crystal  space group  system  theory  remark  mean electron mass [m_e]
monoclinic K3CrBr6 (potassium chromium bromide)  No. 14  -  r2SCAN+U+rVV10  -  6.80
tetragonal Ag2CdS4Si  No. 121  -  MVS  -  0.25
orthorhombic GaAlS2 (gallium aluminum sulfide)  No. 62  -  TASK  -  0.59
orthorhombic Sr2MoO4 (strontium molybdenum oxide)  No. 61  -  r2SCAN+U  -  3.00
tetragonal Cs4Mg3Cl10 (cesium magnesium chloride)  No. 139  -  r2SCAN+rVV10  -  0.49
orthorhombic Cr2MgO9P2  No. 62  -  r2SCAN+U  -  14.00
PbBi2Se4  R-3m  -  r2SCAN+rVV10  -  0.20
monoclinic Pb6STe5  No. 12  -  vdW-DF3-opt2  doubtful  0.13
triclinic C6H12MgO14P2  No. 2  -  r2SCAN+rVV10  -  4.00
orthorhombic BaSn2F6 (barium tin fluoride)  No. 71  -  r2SCAN  -  0.80
K2TeBr4  I4/mmm  -  r2SCAN+rVV10  -  0.61
SrCuScTeSe2  Cmcm  -  r2SCAN+rVV10  -  0.83
hexagonal CsRbNaAs (cesium rubidium sodium arsenide)  No. 186  at p = 2 GPa  TASK  -  0.29
σ-nickel pyrophosphate  No. 14  -  r2SCAN+U  -  16.00
orthorhombic EuSc2Se4 (europium scandium selenide)  No. 62  -  r2SCAN  -  0.77
monoclinic Al2Ga3P4Sb  No. 8  -  PBEsol  -  0.36